According to r2SCAN+rVV10, monoclinic Fr<sub>6</sub>Br<sub>3</sub>Cl<sub>2</sub> (space group C2/m, no. 12) has a number of electrons outside the atoms per formula unit of 0.28.
At the r²SCAN level, tetragonal HfCoRu<sub>2</sub>B (space group P4/mmm, no. 123) (remark: metallic, and in good metals electrons carry most of the heat) shows a Pugh's ductility index (B/G) of 1.73, a longitudinal speed of sound of 5.98 km s⁻¹, a shear-wave speed c<sub>s</sub> of 3.42 km s⁻¹, a Debye sound velocity v<sub>D</sub> of 3.80 km s⁻¹, a Θ<sub>D</sub> of 481 K and a minimal lattice thermal conductivity (k<sub>min</sub>) of 1.3 W/mK.
At the r2SCAN+rVV10 with HSE06 band edges level, a film of HfW<sub>2</sub>(100) on BaCO<sub>3</sub>(101) (remark: this method failed a lab check: a barrier's change between two metals on one substrate) shows a Schottky barrier to the conduction band of 2.25 eV and a Schottky barrier to the valence band of 4.02 eV.
At the r2SCAN+rVV10 shifted to the HSE06 gap level, monoclinic Na<sub>3</sub>Bi<sub>2</sub>CrSe<sub>6</sub> (space group C2/m, no. 12) shows a refractive index extrapolated to infinite wavelength of 3.04, an ε<sub>∞</sub> of 9.21, a refractive index n (λ = 589 nm) of 3.51, a Δn (long-wavelength limit) of 0.358, a Δn at 589 nm of 0.594 and a photon energy hν at the 1 per micron onset of direct absorption of 1.67 eV.
According to r2SCAN+rVV10 shifted to the HSE06 gap, monoclinic NaCa<sub>2</sub>BiCl<sub>8</sub> (space group P2/m, no. 10) has a principal index of refraction at λ = 589 nm with vibration direction 33° from c of 1.86, an index of refraction at 589 nm along a principal axis tilted 33° from a of 1.86 and a refractive index n<sub>b</sub> at 589 nm of 1.89.
At the r²SCAN level, tetragonal Y<sub>2</sub>Au<sub>3</sub>Al<sub>4</sub>Si (space group P-4m2, no. 115) shows a per-atom electron population of the occupied Si(3p) states of 3.0 and a Si 3p-band center vs. E<sub>F</sub> (occupied states) of -4.09 eV.
At the r2SCAN+rVV10 level, tetragonal Cs<sub>2</sub>YbBr<sub>2</sub>F<sub>2</sub> (space group I4/mmm, no. 139) shows a m<sub>e</sub>* (DOS) of 0.36 m_0, an effective density of states in the conduction band at 300 K of 5.5e+18 cm^-3, an energy distance from the lowest conduction band to the next of 0.55 eV, a m<sub>dh</sub>* of 35 m_0, an effective density of states in the valence band at 300 K of 5.1e+21 cm^-3 and a VB1–VB2 splitting of 0.00 eV.
At the r2SCAN+SOC level, rhombohedral ordered Ba<sub>3</sub>As<sub>0.5</sub>P<sub>1.5</sub> (space group R3, no. 146) (remark: The undoped crystal's own electrons and holes change the coefficient by 10 μV/K or more up to 10¹⁸ per cm³ at 900 K, and the second set's often at heavier doping and lower temperature too. Those values hang on the gap, and on giving electrons and holes the same relaxation time. r2SCAN usually makes a gap too narrow. HSE06 gives these bands a gap of 1.43 eV) shows a Seebeck coefficient S (undoped, DOS scattering, 900 K) of -587 uV/K.
At the r²SCAN level, tetragonal Zr<sub>3</sub>Ag<sub>2</sub> (space group I4/mmm, no. 139) shows a position of the reflectivity dip of 440 nm and a dip reflectance of 51 %.
At the r²SCAN level, cubic NiPdZnGa (space group F-43m, no. 216) shows an unscreened free-carrier plasma energy ħω_p of 7.37 eV, a lowest volume plasmon energy E<sub>p</sub> of 13.80 eV, a plasmonic FOM (−Re ε/Im ε) at 633 nm of 0.59, an absorptance averaged over the solar spectrum in the opaque limit of 34 %, a daylight transmission at 10 nm thickness of 42 % and an average interband ε₂ between 800 and 2500 nm of 6.3.
According to r²SCAN, tetragonal Nb<sub>4</sub>Ir<sub>4</sub>Ga<sub>2</sub>BiSb (space group I-4, no. 82) (+4.5% shear, axes [110] and [001]) has a reciprocal of the direction-averaged inverse hole effective mass of 0.488 m_0, a ΔE vs. the undeformed cell of 9.844 meV atom⁻¹ and a τ<sub>shear</sub> of 3.631 GPa.
According to r²SCAN, orthorhombic Co<sub>6</sub>Pt<sub>18</sub>BP<sub>3</sub> (space group Pmmm, no. 47) has a magnetic moment per atom of 0.60 Bohr magnetons per atom.
Experimentally, La2O3 (P-3m1) has a Debye temperature of 433 K. At the r²SCAN level, hexagonal lanthanum oxide (space group P-3m1, no. 164) shows a maximum phonon wavenumber of 558 cm-1, a maximum ω<sub>LO</sub>(Γ) of 558 cm-1, an average phonon frequency ⟨ω⟩ of 253 cm-1, a θ<sub>D</sub> (from mean phonon frequency) of 485 K, a width of the widest forbidden frequency range between phonon bands of 0 cm-1 and a zero-point energy of 47.0 meV atom⁻¹.
At the r²SCAN level, tetragonal Ca<sub>3</sub>YIn<sub>12</sub> (space group P4/mmm, no. 123) shows a principal component of the electric field gradient at the yttrium site of -1.46 ×10²¹ V/m² and an yttrium electric field gradient (EFG) asymmetry parameter of 0.00.
According to r2SCAN+rVV10, a film of AgLaOS(001) on Sc<sub>2</sub>Si<sub>2</sub>O<sub>7</sub>(110) has an interface separation energy of 0.684 J m⁻², a closest atomic contact across the interface of 2.19 Å and an interface dipole of -0.416 eV.
At the r²SCAN level, triclinic Ag<sub>2</sub>Ga<sub>4</sub>Al<sub>3</sub> (space group P-1, no. 2) shows an average QTAIM atomic volume of Ag of 20.9 Å³, an average QTAIM atomic volume of Ga of 19.1 Å³ and an average QTAIM atomic volume of Al of 13.1 Å³.
In experiments on ZrTiO4 (Pbcn), the refractive index is 2.2 (film, at 500 nm). At the HSE level, tetragonal ZrTiO<sub>4</sub> (zirconium titanate) (space group I4<sub>1</sub>/a, no. 88) shows an ε<sub>∞</sub> of 5.07, a refr. index of 2.25, a linear birefringence of 0.158, an electronic zero-frequency reflectivity R(0) of 0.148 and an electronic polarizability α<sub>e</sub> of 8.87 Å³ per formula unit.
According to r²SCAN, trigonal LiPdGaF<sub>6</sub> (space group P-31c, no. 163) has a largest sphere-integrated spin magnetisation of 1.47 μB, an average spin splitting within 1 eV below the valence band maximum of 0.004 eV, an average spin splitting within 1 eV above the conduction band minimum of 0.005 eV and a stabilization energy of the best altermagnetic state over the best competing magnetic state of 2.9 meV per magnetic atom.
According to HSE, Al vacancy in Ba2AlSbSe5 (space group Cmc21) has a transition level (1-/3-) above E<sub>v</sub> of 0.77 eV and a transition level (1-/3-) below E<sub>c</sub> of 1.15 eV.
At the HSEsol level, monoclinic Ag<sub>6</sub>AuSc<sub>5</sub>(SeO<sub>4</sub>)<sub>12</sub> (space group C2/m, no. 12) shows a volume of 15.0 Å³/atom.
According to r²SCAN, Ba4Cu2O7 (space group P21/c) has a Fröhlich electron-phonon coupling parameter for holes of 3.83, a h⁺ polaron binding energy of 165 meV, a hole-polaron mass m<sub>pol</sub> of 12 m_0 and an averaged LO-phonon energy E<sub>LO</sub> of 41 meV.
According to r²SCAN, hexagonal FrLuS<sub>2</sub> (space group P6<sub>3</sub>/mmc, no. 194) (in the FrLuSe<sub>2</sub> lattice) (remark: without LO-TO splitting) has a highest-frequency Γ mode without LO–TO splitting of 256 cm-1.
At the r²SCAN level, triclinic PdGaF<sub>6</sub> (space group P-1, no. 2) shows a formation energy per atom of -2.10 eV/atom.
According to r²SCAN, hexagonal SrPd<sub>2</sub>Ga<sub>3</sub> (space group P6/mmm, no. 191) has a nearest-neighbour Pd–Ga distance of 2.65 Å and a nearest-neighbour Sr–Pd distance of 3.19 Å.